Computed values

## orthorhombic Fr2GaLi3O4 (space group Ibam)
r2SCAN meta-GGA results
density-of-states mass of conduction electrons: 0.33 m_0
CB effective density of states at 300 K: 4.7e+18 cm⁻³
splitting between the lowest and second-lowest conduction bands: 0.72 eV
mh: 4.9 m_0
m*_DOS,h: 9.3 m_0
valence-band effective DOS at 300 K: 7.2e+20 cm⁻³

## triclinic CI5La3 (space group P-1)
r2SCAN+rVV10 results
density-of-states mass of conduction electrons: 2.3 m_0
CB effective density of states at 300 K: 8.9e+19 cm⁻³
splitting between the lowest and second-lowest conduction bands: 0.49 eV
mh: 1.3 m_0
m*_DOS,h: 1.8 m_0
valence-band effective DOS at 300 K: 5.8e+19 cm⁻³

## monoclinic Cr3MgO13P3 (space group P2_1/m)
r2SCAN+U results
density-of-states mass of conduction electrons: 5.3 m_0
CB effective density of states at 300 K: 3.1e+20 cm⁻³
E(next same-spin CB) − E(lowest CB): 0.28 eV
opposite-spin CB edge relative to the overall CB minimum: 0.00 eV
mh: 9.2 m_0
m*_DOS,h: 7.4 m_0

## NdBi2O4Br (space group P4/mmm)
r2SCAN meta-GGA results
density-of-states mass of conduction electrons: 0.30 m_0
CB effective density of states at 300 K: 4.1e+18 cm⁻³
splitting between the lowest and second-lowest conduction bands: 2.00 eV
mh: 1.1 m_0
m*_DOS,h: 2.0 m_0
valence-band effective DOS at 300 K: 7.3e+19 cm⁻³